DFT results

formula  space group  case  functional  result  measured
NiAuAl2  P3m1  -  PBEsol+DMFT  Sommerfeld coefficient 4.456 mJ/(mol K²)  -
Mg2S2Cl3  #2  -  r2SCAN+rVV10, harmonic  first phonon band gap edge ratio from r2SCAN (upper/lower, 1 when there is no gap) 1.13; vibrational zero-point energy at the r²SCAN level 39.8 meV/atom; r2SCAN vibrational entropy at 298 K 203.7 J/(mol K)  -
magnesium sulfide (MgS)  #186  starting from the P63mc structure  PBEsol  entropy at 298.15 K 52.02 J/(mol K)  MgS (niningerite, Fm-3m): standard entropy = 50.3 J/(mol K) (298.15 K)
m-MgB12C2  -  -  r2SCAN  phonon entropy Sph(50 K) 0 J/(mol K); phonon entropy Sph(100 K) 8 J/(mol K); phonon entropy Sph(200 K) 38 J/(mol K); phonon entropy Sph(298 K) 87 J/(mol K); phonon entropy Sph(600 K) 248 J/(mol K); phonon entropy Sph(1000 K) 411 J/(mol K)  -
1T-titanium ditelluride (TiTe2)  #164  -2% equibiaxial strain in (11-20)  PBEsol+DMFT  Sommerfeld coefficient 3.753 mJ/(mol K²)  -
Rh2CaB2  #70  -  r2SCAN  phonon entropy Sph(50 K) 7.0 J/(mol K); phonon entropy Sph(100 K) 29.5 J/(mol K); phonon entropy Sph(200 K) 76.0 J/(mol K); phonon entropy Sph(298 K) 113.0 J/(mol K); phonon entropy Sph(600 K) 190.0 J/(mol K); phonon entropy Sph(1000 K) 251.0 J/(mol K)  -
Cu2AgAsTe4  #121  -  r2SCAN+rVV10  phonon entropy Sph(50 K) 67.2 J/(mol K); phonon entropy Sph(100 K) 153.6 J/(mol K); phonon entropy Sph(200 K) 272.8 J/(mol K); phonon entropy Sph(298 K) 348.0 J/(mol K); phonon entropy Sph(600 K) 485.6 J/(mol K); phonon entropy Sph(1000 K) 586.4 J/(mol K)  -
PdPt7  #225  -  PBEsol+DMFT  Sommerfeld coefficient 32.952 mJ/(mol K²)  -
Sc2Ba2P2O  #139  -  r2SCAN+rVV10  E_hull 0.0 meV/atom; cohesive energy Ec 5.18 eV atom⁻¹; N(EF) 0.62 per eV per atom; band-structure Sommerfeld coefficient γ_band 10.15 mJ/(mol K²); theoretical density 3.93 g/cc  -
MnCo4Ge6  I-42m  -  r2SCAN  E_hull 66 meV/atom; cohesive energy Ec 4.20 eV atom⁻¹; N(EF) 0.28 per eV per atom; band-structure Sommerfeld coefficient γ_band 7.3 mJ/(mol K²); theoretical density 7.61 g/cc  -
Ta3Cr  P4/mmm  -2% biaxial strain in the (100) plane  PBEsol+DMFT  Sommerfeld coefficient 13.352 mJ/(mol K²)  -
TiNb2Sr3O9  #164  -  PBEsol+DMFT  Sommerfeld coefficient 13.94 mJ/(mol K²)  -